Computed values

DFT-PBE gives RuNi2 in Fm-3m a conventional cell volume of 178.1 Å³ and a number of formula units Z of 4.
r2SCAN+D4 predicts that monoclinic AgBrCl in P2₁/m, no. 11 has a conventional cell volume of 156.0 Å³, a number of atoms in the cell of 6 and a volume per atom of 26.00 Å³.